Calculated properties

LaCrO4 [I41/a]; r²SCAN; cell volume V 321.0 Å³; number of formula units Z 4
Ga$_5$PAs$_4$ [Imm2]; PET-OMat-S (machine-learned potential); cell volume V 463.8 Å³; number of formula units Z 2
Sc$_3$Ta$_2$ [P3m1]; GGA-PBEsol; cell volume V (Z = 2) 203.9 Å³
Ni$_4$CuSn$_5$ [P4/m]; r²SCAN; cell volume V 165.4 Å³; number of atoms in the cell 10
InGaN$_2$ [P3m1]; GGA-PBE; cell volume V (4 atoms) 55.62 Å³
CaAg$_2$SiS$_4$ [I222]; HSE; cell volume V 344.2 Å³; number of formula units Z 2
PbFe$_2$O$_4$ [Ama2]; GGA-PBE (remark: not the ground state); cell volume V (Z = 4) 459.2 Å³; volume per atom 16.40 Å³
B2 CsCl; DFT-LDA; cell volume V 62.00 Å³; number of atoms in the cell 2